DFT results

## LaRhPdSbAs [P4/nmm]
DFT (r2SCAN) results
bulk modulus B_0: 121 GPa

## HfIrSn (10-10) [No. 189], Hf termination above Ir
DFT (r2SCAN) results
workfunction: 4.13 eV

## Cu2TiSe3 [No. 11]
r²SCAN+rVV10 results
layer thickness z_max − z_min from atomic coordinates: 3.35 Å
layer strain upon isolation from the bulk: 0.0 %
bulk layer spacing d: 6.17 Å
shortest interlayer contact: 3.61 Å

## YPdGe2 [No. 166]
DFT (r2SCAN) results
calculated E_gap: 0.00 eV

## ordered Ga0.5Al0.5F3 [No. 148], point defect Si_Ga
r²SCAN with HSE06 band edges results
remark: further charges may be stable
zero-phonon line for hole capture in charge state 0: 7.27 eV
lattice relaxation energy for hole capture by the 0 charge state: 2.30 eV
mean phonon energy ħω for hole capture at q = 0: 64 meV
lower limit of the Huang-Rhys parameter for hole capture at q = 0: 36.0
ΔE_b (classical, nonradiative hole capture, q = 0): 2.69 eV
E_em (radiative h⁺ capture, initial charge 0): 4.97 eV

## SrY2S4 [No. 62], point defect Zr_Y, site 4c at 0.08 0.25 0.9
r²SCAN with HSE06 band edges results
remark: further charges may be stable
photoluminescence linewidth at room temperature for recombination of a valence-band hole with the defect in charge state 0: 0.37 eV

## BaPtAuZn2 [No. 107]
DFT (r2SCAN) results
Bader partial charge averaged over Ba sites: 1.33 e
Bader partial charge averaged over Pt sites: -1.14 e
Bader partial charge averaged over Au sites: -0.89 e
Bader partial charge averaged over Zn sites: 0.35 e

## GaTeF [No. 6], point defect H_i, in the growth that favours it most
r²SCAN+rVV10 with HSE06 band edges results
formation energy with the Fermi level at midgap: 1.07 eV

## KFeAlF6 [C2/c]
r²SCAN+U results
NN Al–F separation: 1.81 Å
NN Fe–F separation: 2.07 Å
NN K–F separation: 2.65 Å

## BiGa(SeO3)3 [No. 19]
hybrid DFT (HSE06) results
calculated smallest direct gap: 5.07 eV
calculated electronic band gap E_g with SOC included: 4.40 eV
calculated minimum direct band gap with spin-orbit coupling: 4.42 eV

## AlSiAsSe [No. 156]
r²SCAN+rVV10 results
energy above hull (E_hull): 90 meV/atom
E_coh per atom: 4.05 eV atom⁻¹
mass per unit volume: 3.61 g/cm3

## LuSF [R-3m], holes
HSE06 + SOC results
(S²σ/τ)_max at room temperature subject to abs(S) ≥ 100 μV/K: 5.4 ×10¹⁰ W/(m K² s)